Calculated properties

Calculations on Ag5 Ga1 [C2/m] with r²SCAN yield an ε_2 at 0.5 eV excluding the intraband (Drude) term of 82, an ε_2 at 0.75 eV excluding the intraband (Drude) term of 46, an ε_2 at 1 eV excluding the intraband (Drude) term of 26, an ε_2 at 1.25 eV excluding the intraband (Drude) term of 17, an ε_2 at 1.5 eV excluding the intraband (Drude) term of 9.6 and an ε_2 at 2 eV excluding the intraband (Drude) term of 8.3.
With SevenNet-l3i5+D3(BJ) (machine-learned potential), we obtain for Se2 Si1 [Ibam] a lowest zone-centre optic mode frequency (negative when imaginary) of 70.13 cm-1.
With r2SCAN+rVV10, we obtain for Al2 Na2 S3 Te1 [C2] a c_v at 298 K of 0.549 kJ/(kg K).
Calculations on S1 Sc1 Te3 Tl2 Y1 [Pm] with GGA-PBEsol yield a lowest zone-centre optic mode frequency (negative when imaginary) of 28.19 cm-1.
With r²SCAN, we obtain for F1 K3 O4 Ru1 [I4/mcm] an O quadrupolar coupling magnitude of 5.69 MHz, an O NQR frequency ν_NQR (highest line) of 1.70 MHz, an EFG tensor eigenvalue V_zz for F of 0.91 ×10²¹ V/m² and a (V_xx − V_yy)/V_zz at the F site of 0.00.
Calculations on Cl2 H2 Zn1 [P4_2/mmc] with r2SCAN+rVV10 (remark: At 298 K the displacement of H is too large for harmonic theory to hold) yield an ω_max of 4394 cm-1, a first moment of the normalized phonon density of states of 470 cm-1, a Debye temperature Θ_D based on the mean phonon frequency ⟨ω⟩ of 901 K, a max. phononic bandgap width of 4073 cm-1, a vibrational energy at 0 K of 87.4 meV/atom and a c_v at 298 K of 0.776 kJ/(kg K).
Calculations on a Co1 Mo5 Ta6(001) slab [Immm] (13.5 Å thick film) with HSE yield a work function of 4.78 eV.
With r²SCAN, we obtain for the Hf 4f core level of D022 HfGa3 [I4/mmm] (reference: hafnium, in space group 194) a binding energy below the Fermi energy of 14.23 eV, a core-electron binding energy shift (ΔCEBE) of 0.03 eV, an initial-state BE shift of -0.07 eV and a core-level shift due to final-state effects of 0.09 eV.
Calculations on ullmannite-type IrSbSe [P213] with r²SCAN yield a net spin moment of 0.00 Bohr magnetons per atom.
With LDA, we obtain for Zr6RhSn [Pm-3] a N(E) within ~0.2 eV of E_F of 1.143 states/eV per atom.
Calculations on P6 Sn2 Sr5 [Pbam] with r2SCAN+rVV10 yield a density of states effective mass for electrons of 0.25 m₀, an effective DOS N_c (T = 300 K) of 3.2e+18 cm^-3, a gap to the next-higher conduction band of 0.29 eV, a m_h* of 0.58 m₀, a valence band DOS mass of 2.2 m₀ and a VB effective density of states at 300 K of 7.9e+19 cm^-3.
Calculations on Ca2 La1 Pt3 [Cmmm] with r²SCAN yield a bulk modulus of 80 GPa.
Calculations on tungsten(110) on top of B-terminated CuAl2-structured ditantalum boride (001) with r2SCAN+rVV10 yield an interfacial cleavage energy of 6.11 J/m2, a work of adhesion (limited to the metal's work of cohesion) of 6.11 J/m2, a contact angle θ of 56 ° and a separation between the metal and substrate slabs of 1.38 Å.
With HSE, we obtain for Cr2 Ge1 Mn1 Te6 [R3] a calculated E_g of 0.00 eV.
Calculations on glassy Hf0.45Zr0.37Sc0.18O1.91 with r2SCAN+rVV10 (remark: a learned potential made the glass) yield a harmonic c_V at 500 K of 0.425 kJ/(kg K) and a harmonic c_V at 600 K of 0.439 kJ/(kg K).
Calculations on Be1 Br4 Tl2 [P2_1/m] with r2SCAN+rVV10 (remark: without LO-TO splitting) yield a highest Γ-point phonon frequency of 496 cm-1.